We ran r2SCAN on Tl4Al3Ge3O12Cl (space group P6_3) and found that its computed least direct gap is 1.22 eV.

When Be3BN3 (space group P6_3) is calculated with r2SCAN, the density is 2.68 g/cm³, the energy above competing phases is 210 meV/atom and the cohesive energy is 5.62 eV/atom.

When Na2LiF3 (space group Immm) is calculated with PBEsol, the elastic Debye temperature is 520.0 K.

When Zr3Ti3WSb2 (space group P-62m) is calculated with r2SCAN, the formation energy is -0.44 eV/atom.

We ran r²SCAN+rVV10 on Cs2LiScCl6 (space group Fm-3m) and found that its centre of the filled Cs p states is -5.65 eV.

We ran the RPA on formation and cohesion (on PBEsol's orbitals) on MgOs2Si2 (space group I4/mmm) and found that its cohesive energy by the RPA is 5.46 eV per atom and its formation energy by the RPA is -0.22 eV per atom.

We ran PBEsol on LaPt5 (space group P6/mmm) (on the lattice of LaZn5) and found that its resistivity at 300 K is 20.4 μΩ cm.

When rock-salt NbC (space group Fm-3m) is calculated with PBEsol, the lattice constant a is 4.450 Å, the density is 7.909 g/cm³, the mean distance to the nearest neighbour is 2.225 Å, the shortest distance from C to its first shell of neighbours is 2.225 Å and the longest distance from C to its first shell of neighbours is 2.225 Å. As measured, it has a = 4.5 Å (fcc) and a density of 7.8 g/cm³ (face-centred cubic).

We ran r2SCAN on Sr2Ga2B2O5(BO3)2 (space group P-1) and found that its density is 4.34 g/cm³, its energy above competing phases is 46 meV/atom and its cohesive energy is 6.09 eV/atom.

We ran r2SCAN on Nb4O5 (space group Cmmm) and found that its density is 6.76 g/cm³, its energy above competing phases is 32 meV/atom, its cohesive energy is 6.83 eV/atom and its states at Fermi level is 0.24 per eV per atom.

We ran r2SCAN on PbLaSbO6 (space group P312) and found that its density is 6.98 g/cm³, its energy above competing phases is 6 meV/atom and its cohesive energy is 4.96 eV/atom.

We ran r2SCAN on CaEr2O4 (space group Fd-3m) and found that its volume is 15.3 Å³/atom.

We ran HSEsol on SrHgO2 (space group P6_3/mmc) and found that its computed band gap is 3.95 eV.

When GaAlN2 (space group R3m) (+0.5% uniaxial strain along [1-100]) is calculated with PBEsol, the computed band gap is 2.61 eV.

We ran PBEsol on ilmenite CdTiO3 (space group R-3) and found that its lattice constant a is 5.242 Å, its lattice constant c is 14.85 Å, its density is 5.873 g/cm³ and its mean distance to the nearest neighbour is 1.950 Å. Measurements on it find a = 5.248, c = 14.906 Å (ilmenite, low-temperature form) and a density of 5.8 g/cm³ (ilmenite).

We ran PBE on ordered Sc0.875In0.125N (space group P2/m) (pressurized to 12 GPa) and found that its longest distance from Sc to its first shell of neighbours is 2.244 Å and its change in volume is -5.361 %.